First-principles data

Task: estimate the DFT (r2SCAN) result for orthorhombic LiSm2YTe5 (space group Cmc21).
Answer: mass density 6.00 g/cm³ and E_compound − E_competing phases 25 meV per atom